DFT results

compound & space group & system & expt. & functional & remark & result \\
\hline
Al4MgSr2Zn3 & No. 115 & - & - & DFT-r2SCAN & - & modulus of the magnesium nuclear quadrupole coupling e²Qq/h 3.96 MHz; highest nuclear quadrupole resonance frequency of magnesium 1.19 MHz \\
BeCN2 & I-42d & - & - & DFT-r2SCAN & - & hull distance 61 meV atom⁻¹; cohesive energy of the solid 5.78 eV atom⁻¹; ρ 2.16 g/cm³ \\
B5Be6Ca3FO16 & No. 176 & - & - & DFT-r2SCAN & - & average volume of calcium atoms by Bader partitioning 11.5 Å³; average volume of beryllium atoms by Bader partitioning 1.4 Å³; average volume of boron atoms by Bader partitioning 1.3 Å³; average volume of oxygen atoms by Bader partitioning 13.0 Å³; average volume of fluorine atoms by Bader partitioning 12.1 Å³ \\
Ru5Sc2Si2Zr & No. 127 & - & - & DFT-r2SCAN & - & shortest Ru–Si bond length 2.34 Å; shortest Zr–Ru bond length 2.72 Å; shortest Sc–Si bond length 2.79 Å \\
F13Rb5Zr2 & No. 12 & - & - & r²SCAN shifted to the HSE06 gap & - & n (λ = 589 nm, E nearly ⊥ ab) 1.45; refractive index for 589 nm light polarised at an angle of 10° to the a-axis 1.45; real part of the refractive index for E ∥ b at 589 nm 1.46 \\
OSb2Y2 & No. 12 & - & - & r²SCAN+rVV10 & - & electric field gradient V_zz at O 0.63 ×10²¹ V/m²; quadrupole asymmetry parameter for oxygen 0.16; modulus of the oxygen nuclear quadrupole coupling e²Qq/h 0.391 MHz; highest nuclear quadrupole resonance frequency of oxygen 0.117 MHz \\
amorphous Mo52Zr36Co12 & - & - & - & DFT-r2SCAN & a learned potential made the glass & mass density 8.386 g/cm³; mean coordination 12.677; average bond distance 2.966 Å; formation energy per atom 0.148 eV atom⁻¹ \\
CoGaSn & No. 216 & - & - & DFT-r2SCAN & - & elastic shear modulus 46.8 GPa; E 124 GPa; transverse contraction ratio 0.33; ρ 8.09 g/cm³; inverse volume compressibility 121 GPa; universal elastic anisotropy index 0.00 \\
BaSr2Y6O12 & P-6 & - & - & DFT-r2SCAN & - & electron effective mass in the ab plane 5.8 m₀; electron m* (∥ c) 0.29 m₀ \\
cubic LaSn3(111) on rhombohedral InSe(0001) & - & - & - & r²SCAN+rVV10 & this method failed a lab check: work of separation & work of separation (WoS) 0.464 J/m^2 \\
Ba10Cu5O17 & P-1 & (011) surface, ending in Ba5O5 over Cu5O7 & - & DFT-r2SCAN & - & mean in-plane tensile surface stress 1.6 N/m \\
CoGeTi & No. 194 & on the lattice of MnCoGe & - & PET-OMat-S (machine-learned potential) & - & wavenumber of the lowest-lying optical phonon at the Brillouin zone centre (negative if imaginary) 107.4 cm^-1 \\
BNb3P & No. 63 & - & - & DFT-r2SCAN & - & shortest Nb–B bond length 2.19 Å; shortest Nb–P bond length 2.50 Å \\
InGaAs (In content 68.75%)/In0.875Al0.125As0.6875P0.3125 heterojunction, strained to InP (001) & - & - & - & HSE06 + SOC & - & E_c(In0.875Al0.125As0.6875P0.3125) - E_c(In0.6875Ga0.3125As) 0.256 eV; E_v(In0.6875Ga0.3125As) - E_v(In0.875Al0.125As0.6875P0.3125) 0.160 eV; calculated energy gap of In0.6875Ga0.3125As 0.477 eV; calculated energy gap of In0.875Al0.125As0.6875P0.3125 0.894 eV \\
Ca3CuIrO6 & No. 15 & - & - & DFT-HSE06 & - & high-frequency dielectric constant 4.48; optical refractive index 2.12; birefringence magnitude 0.230; reflectivity below the band gap 0.128; electronic polarizability 17.3 Å³ per formula unit \\
Al5AuV6 & No. 71 & - & - & DFT-r2SCAN & - & worst-axis ρ_0λ 43.2 ×10⁻¹⁶ Ω m² \\
ferberite (iron tungstate) & - & gap: HSE06, wavelength: 589, thickness: 500 & refractive index 2.305 (ferberite, single listed value for biaxial crystal) & r²SCAN+U with independent particles and HSE06's gap, at long wavelengths & - & long-wavelength refractive index (IPA) 2.31; IPA birefringence Δn(0) in the static limit 0.162 \\
As2Cu2GeSiTi2 & No. 115 & - & - & DFT-r2SCAN & metallic, and in good metals electrons carry most of the heat & bulk-to-shear modulus ratio 1.72; longitudinal speed of sound 5.85 km/s; transverse wave speed c_T 3.35 km/s; average sound velocity 3.72 km/s; Debye temp. 451 K; κ_ph,min 1.2 W/(m·K) \\
ilmenite-type MgGeO3 & R-3 & - & - & DD-r²SCANH with spin-orbit coupling & - & E_g^dir − E_g (DD-r2SCANH) 0.12 eV \\
Rb4LaCe3S8 & R-3m & at 300 K & - & r²SCAN+rVV10 & - & lattice contribution to the thermal conductivity 3.6 W/(m·K); lattice thermal conductivity without isotope scattering 3.6 W/(m·K); phonon thermal conductivity κ_ph in grains of size 100 nm 2.6 W/(m·K); thermal diffusivity α (lattice only) 2.7 mm²/s; ρc_v 1.32 MJ/(m³ K); heat-capacity-weighted phonon–phonon linewidth in per cent of frequency 1.9 \\
Ag2HgSSiTe3 & No. 8 & - & - & rev-vdW-DF2 & doubtful & direction-averaged hole mass m_h (harmonic mean) 0.190 m₀ \\
Rh6Y5Zr & No. 71 & - & - & DFT-r2SCAN & - & Im ε_inter at ħω = 0.5 eV 70; Im ε_inter at ħω = 0.75 eV 42; Im ε_inter at ħω = 1 eV 31; Im ε_inter at ħω = 1.25 eV 22; Im ε_inter at ħω = 1.5 eV 16; Im ε_inter at ħω = 2 eV 9.8 \\
BaGe2InS6 & No. 15 & - & - & DFT-HSE06 & - & bandgap calculated with spin–orbit coupling (SOC) 0.00 eV \\
LiCrHfS4 & Imma & - & - & DFT-r2SCAN & - & maximum local spin magnetic moment μ_spin within a sphere 2.78 Bohr magnetons; min E(other magnetic orders) − min E(altermagnetic orders) -28 meV per magnetic atom \\